| formula | space group | case | method | remark | result |
|---|---|---|---|---|---|
| barium aluminate (BaAl2O4) | No. 62 | - | r2SCAN shifted to the HSE06 gap | - | optical absorption edge at 1 μm⁻¹ (direct transitions only) 4.45 eV; computed optical absorption onset relative to Eg 0.07 eV; optical absorption edge at 10 μm⁻¹ (direct transitions only) 6.36 eV; direct optical absorption coefficient α at λ = 589 nm 0.00 per μm; ideal PCE at 0.5 μm absorber thickness (direct transitions only) 0.0 % |
| interface between crystalline TaTi and a-Al2O3, with 2 interfacial O atoms per nm² | - | - | r²SCAN | a learned potential made the glass; this method failed its lab check | gate electrode EWF 3.821 eV |
| GaIn3PSb3 | No. 1 | Si substituting for P, 1 in every 4 substituted | HSE | doubtful | substitution energy E_sub 1.51 eV |
| ZnCs2SiS4 | No. 70 | - | r2SCAN+rVV10 | - | sulfur 3p band centre (filled states only, valence band top at zero) -1.83 eV |
| zinc-blende indium phosphide | - | B_i diffusion, charge state +3 | r²SCAN | The lowest form's or the saddle's largest moves, in the smaller cell and then in HSE06, add up to over 0.8 Å, so HSE06's value is less sure | 3D migration barrier 1.16 eV |
| K3PuB2O6 | No. 12 | - | r2SCAN+U | - | E above hull 0.0 meV per atom; crystallographic density Dx 4.32 g/cm³ |
| Pd9Fe2Te | No. 123 | - | r2SCAN with spin–orbit coupling | - | magnetocrystalline anisotropy coefficient -1.24 MJ/m³; magnetic anisotropy energy (MAE) -0.71 meV per magnetic atom |
| GaCo4V3 | No. 123 | - | r²SCAN | - | bulk modulus B 208 GPa |